## Ga₂Sc (#74)
r2SCAN results
resistivity at 300 K: 26.0 μΩ cm